DFT results

- Pd3Pb2As (Cmc21): r2SCAN meta-GGA energy above the convex hull 0.0 meV atom⁻¹, atomisation energy per atom 3.82 eV per atom, N(EF) 0.30 per eV per atom, Sommerfeld parameter γ from the bare DOS at EF 4.20 mJ/(mol K²), crystal density 11.11 g/cc, E_form (SOC) -0.334 eV per atom
- Cu2GeS3 (P31m): r2SCAN meta-GGA energy above the convex hull 114 meV atom⁻¹, atomisation energy per atom 3.73 eV per atom, N(EF) 0.31 per eV per atom, Sommerfeld parameter γ from the bare DOS at EF 4.38 mJ/(mol K²), crystal density 4.43 g/cc; vs experimental value: Cu2GeS3 (β, cubic, F-43m): density = 4.45 g/cm³ (experimental)